Calculated properties

TiAg2In in P2/m; DFT (PBEsol); mean Ti-site bond distance (CN = 14) 3.019 Å